DFT results

Ge1 K4 Se4 (P$\bar{4}$3n), potassium vacancy, 8e site (0.15, 0.15, 0.15) | HSE06 hybrid DFT (remark: further charges may be stable) | transition level ε(0/-) measured from the VBM 0.62 eV | transition level ε(0/-) measured down from the CBM 2.61 eV
Ag1 Cu1 Ga2 Se2 Te2 (C2), gallium-site silicon, 2a site at (0, 0.51, 0) | r2SCAN+rVV10 with HSE06 band edges | transition level ε(+/0) measured from the VBM 1.18 eV | transition level ε(+/0) measured down from the CBM 0.01 eV
w-AlN, pair made of aluminum-site calcium and aluminum-site zinc | r2SCAN meta-GGA | transition level ε(+/0) measured from the VBM -0.02 eV | transition level ε(0/-) measured from the VBM 0.48 eV | transition level ε(-/2-) measured from the VBM 1.56 eV
zinc-blende ZnSe (F-43m), Se vacancy | DD-RSH-CAM | transition level ε(2+/0) measured from the VBM 1.78 eV | transition level ε(2+/0) measured down from the CBM 1.28 eV | transition level ε(0/-) measured from the VBM 2.86 eV | transition level ε(0/-) measured down from the CBM 0.20 eV | transition level ε(-/2-) measured from the VBM 2.99 eV | transition level ε(-/2-) measured down from the CBM 0.06 eV